First-principles data

At the SevenNet-0 (machine-learned potential) level, SrPb2F6 (P-3m1) shows a volume of the unit cell of 158.1 Å³ and a number of atoms in the cell of 9. At the r2SCAN+rVV10 level, Ge2Si (P42/ncm) shows a conventional cell volume (12 atoms) of 268.3 Å³.